First-principles data

HSEsol run on yttrium gold germanide YAu2Ge2 [I4/mmm] finished: lowest optical phonon frequency at Γ (imaginary shown as negative) = 37.37 cm-1
r2SCAN meta-GGA run on Ti2Pd2GeSi [R3m], (0001)-plane biaxial strain: +1.2% finished: lowest optical phonon frequency at Γ (imaginary shown as negative) = 62.91 cm-1
r2SCAN meta-GGA run on bixbyite indium(III) oxide [Ia-3], +3% equibiaxial strain in (111), other strain components zero finished: lowest optical phonon frequency at Γ (imaginary shown as negative) = 99.04 cm-1, average high-frequency dielectric constant = 4.546, static refractive index n(0) averaged over directions = 2.132; vs observed: unstrained In2O3 (Ia-3): refractive index 1.958; unstrained In2O3 (bixbyite, Ia-3): electronic permittivity 4.6
DFT (PBEsol) run on NaNiO2 (sodium nickelate) [P2_1/c] finished: lowest optical phonon frequency at Γ (imaginary shown as negative) = 143.5 cm-1
rev-vdW-DF2 run on zirconium carbide Zr3C2 [P-3m1] finished: lowest optical phonon frequency at Γ (imaginary shown as negative) = 122.6 cm-1
DFT (PBEsol) run on Mg3BN3 (magnesium boron nitride) [P6_3/mmc], (11-20)-plane biaxial strain: +1% finished: lowest optical phonon frequency at Γ (imaginary shown as negative) = 53.49 cm-1
PET-OMAD-S+D3(BJ) (machine-learned potential) run on CdZn2Se2Te [Cmc2_1] finished: lowest optical phonon frequency at Γ (imaginary shown as negative) = 34.59 cm-1, lattice thermal conductivity (κ_xx + κ_yy + κ_zz)/3 at 300 K = 4.407 W/m-K, average κ_L at 300 K (isotopically pure) = 4.491 W/m-K
DFT (PBEsol) run on barium palladium rhodium germanide BaPdRhGe2 [I-4m2] finished: lowest optical phonon frequency at Γ (imaginary shown as negative) = 89.13 cm-1, phonon-induced electrical resistivity parallel to the basal plane at 300 K = 42.62 μΩ·cm, phonon-limited resistivity along the c axis at 300 K = 45.06 μΩ·cm, λ_ep = 0.504, mean free path of electrons at 300 K = 3.904 nm
HSE06 hybrid DFT run on HfZrCu2 intermetallic [P4mm] finished: lowest optical phonon frequency at Γ (imaginary shown as negative) = 126.5 cm-1
HSE06 hybrid DFT run on Cu3Au-type TiPt3 finished: lowest optical phonon frequency at Γ (imaginary shown as negative) = 101.8 cm-1
MACE-MPA-0 (machine-learned potential) run on strontium titanium antimonide SrTiSb [I4/mmm], (110)-plane biaxial strain: +0.5% finished: lowest optical phonon frequency at Γ (imaginary shown as negative) = 72.23 cm-1
SevenNet-l3i5 (machine-learned potential) run on Pb5Sn2Se2Te5 [R3m] finished: lowest optical phonon frequency at Γ (imaginary shown as negative) = 20.27 cm-1